Computed values

| Crystal | Space group | System | Functional | Remark | E_form [eV per atom] | lab value |
|---|---|---|---|---|---|---|
| C36 Mg₂Th | P6₃/mmc, #194 | - | r2SCAN | - | 0.0 | Mg2Th (phase not stated): formation enthalpy -0.108 eV/atom (298 K) |
| Sc₂YN₃ | P4/nmm, #129 | - | PBEsol | - | -2.0 | - |
| LaFeWO6 | Pc | - | r2SCAN+U | - | -2.5 | - |
| SmPr₂Na₃Se₆ | C2/m, #12 | - | r2SCAN+rVV10 | - | -2.0 | - |
| MgPt2Si | I4/mmm | - | PET-OMat-S (machine-learned potential) | - | -0.6 | - |
| AlBaSiF | P4/nmm, #129 | - | r2SCAN | - | -1.8 | - |
| Hf3Zr4TiO16 | I-4m2 | - | r2SCAN | - | -3.7 | - |
| Sn₂SiGeSe₆ | R3, #146 | - | LDA | - | -0.2 | - |
| CoTe2 | P-3m1 | - | r2SCAN+rVV10 | - | -0.2 | CoTe2 (Pnnm): formation enthalpy -19.5 kcal/mol (measured at 603-723 K, corrected to 298 K with estimated heat capacity change, emf cell) |
| GaCa₃Ge₃ | Imm2, #44 | - | r2SCAN | - | -0.7 | - |
| Te₂O₃F₂ | P-1, #2 | - | r2SCAN+D4 | - | -1.5 | - |
| UCa₂Na₂S₆ | C2/m, #12 | - | r2SCAN+rVV10 | - | -1.8 | - |
| orthorhombic LaGaO3 | Pnma | - | r2SCAN+D3 | - | -3.0 | - |
| La2Pt4CuSn3 | P-4m2 | - | r2SCAN | - | -0.9 | - |
| Ga₃Ce₃Ge₂O₁₀S₃ | P-62c, #190 | - | PBE+D3 | - | -2.1 | - |
| CoRh2Pt6 | Fmmm | - | r2SCAN | - | -0.1 | - |
| In₂Ba₅Sb | I4/mcm, #140 | - | r2SCAN | - | -0.7 | - |
| RuO₅S | C2/c, #15 | - | r2SCAN | - | -1.2 | - |
| Rb2KPuF6 | C2/m | - | r2SCAN+U | - | -3.4 | - |
| CH₆ClN₂NaO₂ | Pmn2₁, #31 | - | r2SCAN+rVV10 | - | -0.9 | - |
| Cd₄S₂SeTe | Cm, #8 | - | AM05 | doubtful: it includes the strain energy of another functional's geometry | -0.5 | - |
| BiIn₂Ni₃ | P6/mmm, #191 | ordered P6/mmm structure with 33% unlike-atom pairs | PBEsol | - | -0.1 | - |
| WNb3C4 | P-6m2 | - | PBEsol | - | -0.2 | - |
| Co8Li3ZnGe4 | I4/mmm | - | GAM | - | 0.0 | - |